r2SCAN gives KCuMnS3 (Cmcm) a volume of the conventional unit cell (Z = 4) of 480.7 Å³ and a volume per atom of 20.03 Å³. r2SCAN gives Rb2Zn2OSe2 (No. 12) a volume of the conventional unit cell (Z = 2) of 336.6 Å³. rev-vdW-DF2 gives La3PAs2 (No. 71) a volume of the conventional unit cell (Z = 2) of 347.1 Å³. r2SCAN predicts that TaNi12Ge3 (No. 123) has a volume of the conventional unit cell of 180.6 Å³, a number of atoms in the cell of 16 and a volume per atom of 11.29 Å³. PET-OMAD-S (machine-learned potential) predicts that Ru (R-3m) has a volume of the conventional unit cell (hexagonal axes, 9 atoms) of 120.0 Å³ and a volume per atom of 13.33 Å³. vdW-DF-cx gives Ge2As2Se3S2 (P-3m1) a volume of the conventional unit cell (9 atoms) of 191.7 Å³. r2SCAN predicts that SrPd3In2 (P63/mmc) has a volume of the conventional unit cell (Z = 2) of 254.5 Å³ and a volume per atom of 21.21 Å³. PBE predicts that Zr3Sn3N8 (No. 146) has a volume of the conventional unit cell (hexagonal axes, 42 atoms) of 666.8 Å³. r2SCAN gives LiCeNi (No. 62) a volume of the conventional unit cell (12 atoms) of 231.7 Å³. r2SCAN+rVV10 predicts that C16H20O2P2 (P21/c) has a volume of the conventional unit cell of 748.8 Å³, a number of atoms in the cell of 80 and a volume per atom of 9.360 Å³. r2SCAN predicts that MgSnN2 (No. 160) has a volume of the conventional unit cell (hexagonal axes, Z = 3) of 168.7 Å³ and a volume per atom of 14.06 Å³. GFN1-xTB (tight binding) predicts that Nb6Cr (No. 12) has a volume of the conventional unit cell (14 atoms) of 244.5 Å³. HSE06 gives ZnHg3Se4 (No. 38) a volume of the conventional unit cell of 466.5 Å³ and a number of formula units Z of 2. GFN1-xTB (tight binding) gives WS2 (No. 136) a volume of the conventional unit cell of 112.0 Å³ and a number of atoms in the cell of 6. PBEsol predicts that Cr2O3 (No. 167) has a volume of the conventional unit cell (hexagonal axes, Z = 6) of 280.5 Å³. r2SCANh predicts that Ba2HfTa2O6(BO3)2 (No. 148) has a volume of the conventional unit cell (hexagonal axes, Z = 3) of 796.3 Å³. r2SCANh predicts that Y4CdS7 (No. 8) has a volume of the conventional unit cell of 541.2 Å³, a number of formula units Z of 2 and a volume per atom of 22.55 Å³. r2SCAN+D3(BJ) predicts that BaO4 (No. 10) has a volume of the conventional unit cell (5 atoms) of 76.21 Å³. PET-OMat-S (machine-learned potential) gives Ga2Al5As4Sb3 (No. 160) a volume of the conventional unit cell (hexagonal axes, 42 atoms) of 1106 Å³. LDA gives In2AlSb3 (No. 156) a volume of the conventional unit cell of 188.8 Å³ and a number of formula units Z of 1. PET-OMat-S (machine-learned potential) gives hexagonal close-packed Zn a volume of the conventional unit cell of 30.13 Å³ and a number of atoms in the cell of 2. SevenNet-0 (machine-learned potential) gives SrNa2Se2 (No. 164) a volume of the conventional unit cell of 141.7 Å³ and a number of atoms in the cell of 5. r2SCAN+D3(BJ) predicts that CsSbN2 (No. 227) has a volume of the conventional unit cell (Z = 8) of 698.3 Å³. r2SCAN predicts that Ag3LiS2 (No. 166) (remark: doubtful: it relaxed to a cell whose proportions differ from the given one's by over 8%) has a volume of the conventional unit cell (hexagonal axes, 18 atoms) of 444.5 Å³ and a volume per atom of 24.69 Å³. r2SCAN predicts that Sc3GaN (Pm-3m) has a volume of the conventional unit cell of 83.40 Å³, a number of atoms in the cell of 5 and a volume per atom of 16.68 Å³. r2SCAN predicts that Y3Co13B2 (No. 191) has a volume of the conventional unit cell of 230.2 Å³, a number of formula units Z of 1 and a volume per atom of 12.79 Å³. r2SCAN gives MgZnO2 (P4/mmm) a volume of the conventional unit cell of 38.12 Å³ and a number of formula units Z of 1. PBEsol predicts that LiNbTeO6 (No. 146) has a volume of the conventional unit cell (hexagonal axes) of 307.9 Å³ and a number of formula units Z of 3. PBEsol gives CoPtSi4 (No. 123) a volume of the conventional unit cell of 84.99 Å³, a number of atoms in the cell of 6 and a volume per atom of 14.16 Å³. LDA gives AgScO2 (No. 156) a volume of the conventional unit cell of 57.30 Å³ and a number of atoms in the cell of 4. PBEsol gives ScPd2Be2 (No. 139) a volume of the conventional unit cell (Z = 2) of 138.4 Å³. HISS gives Ir4Rh6Ni3Pt (No. 1) a volume of the conventional unit cell (Z = 1) of 182.7 Å³.